DFT results

Compound	Space group	Theory	Result
CoMo4P	I422	DFT (PBEsol)	conventional cell volume 163.5 Å³; number of atoms in the cell 12
In8CdAu	C222	DFT (PBEsol)	conventional cell volume (Z = 2) 501.5 Å³
TaCoNi2O6	R3	SevenNet-l3i5 (machine-learned potential)	volume of the conventional unit cell (hexagonal axes, Z = 3) 319.9 Å³
Cd3Mg2S5	I-4m2	hybrid DFT (HSE06)	cell volume V 486.4 Å³; number of formula units Z 2
Mo4TaSe10	P1	r2SCAN+D3(BJ)	unit cell volume (Z = 1) 308.4 Å³
Tl2BaSe2O8	R-3m	PET-OMAD-S (machine-learned potential)	unit-cell volume (hexagonal axes, Z = 3) 653.9 Å³
CuRa	P63/mmc	r2SCAN+rVV10	conventional cell volume 294.6 Å³; number of atoms in the cell 8
3R-tungsten disulfide	-	vdW-DF-cx	unit cell volume (hexagonal axes, Z = 3) 159.4 Å³; volume per atom 17.71 Å³
K4Na2PSb	Amm2	DFT (PBEsol)	unit cell volume 532.6 Å³; number of formula units Z 2; volume per atom 33.29 Å³
PbSi2N4	P21/m	DFT (r2SCAN)	cell volume V 181.1 Å³; number of formula units Z 2
Y2O2BrCl	P4mm	r2SCAN+rVV10	conventional cell volume 110.5 Å³; number of formula units Z 1
C16H10F6N2O2Pd	P-1	r2SCAN+rVV10	unit cell volume 749.6 Å³; number of atoms in the cell 74